Computed values

[r²SCAN] CaRhGa (P4/nmm): calculated energy gap = 0.00 eV
[HSE06 with spin–orbit coupling] La2NCl3 (Ibam), electrons: max. power factor/τ (Seebeck magnitude ≥ 100 μV/K, T = 300 K) = 8.4 ×10¹⁰ W/(m K² s)
[GGA-PBEsol] Ba3Ga3Ge2NbO14 (P321): calculated energy gap = 3.37 eV
[r²SCAN] tetragonal KBH4: per-axis rms displacement of K atoms from equilibrium at 298 K = 0.155 Å, per-axis rms displacement of B atoms from equilibrium at 298 K = 0.152 Å, per-axis rms displacement of H atoms from equilibrium at 298 K = 0.215 Å
[r²SCAN] L12 ScRh3: interband ε2 at 0.5 eV = 23, interband ε2 at 0.75 eV = 45, interband ε2 at 1 eV = 79, interband ε2 at 1.25 eV = 79, interband ε2 at 1.5 eV = 62, interband ε2 at 2 eV = 21
[r²SCAN] La2GaSi (Amm2): magnetic moment per atom = 0.25 Bohr magnetons per atom
[r2SCAN+rVV10 shifted to the HSE06 gap] AmBr2F (Cm): RI at 589 nm (along a) = 1.97, index of refraction for b-polarized light (589 nm) = 2.02, refractive index n for 589 nm light polarised normal to (001) = 2.05
[r2SCAN+rVV10] Ca3GdSb3 (Cc): per-atom electron population of the occupied Gd(5d) states = 2.0, per-atom electron population of the occupied Gd(4f) states = 7.1, normalized first moment of the occupied Gd 4f projected density of states about the VBM = -5.80 eV, per-atom electron population of the occupied Sb(5s) states = 1.7, normalized first moment of the occupied Sb 5s projected density of states about the VBM = -8.85 eV, per-atom electron population of the occupied Sb(5p) states = 4.6
[r²SCAN] MgZn2Ga2 (I4/mmm): bare intraband plasma frequency ħω_p = 7.45 eV, minimum unscreened ħω_p over polarizations = 5.60 eV, lowest plasmon energy = 13.21 eV, localised surface plasmon Q factor (−ε1/ε2) for 633 nm light = 0.13, solar absorptance αs (opaque) = 31 %, T_vis of a 10 nm film = 13 %
[GGA-PBEsol] AlGa3O4 (C2): incompressibility = 100 GPa
[r²SCAN] LaZn9Ga3 (C2/m): (ρλ)_max (worst transport axis) = 21.1 ×10⁻¹⁶ Ω m²
[GGA-PBEsol] tetragonal Pt2Si, +5.4% shear strain between [110] and [001]: lowest zone-center optical phonon frequency (negative if imaginary) = 136.2 1/cm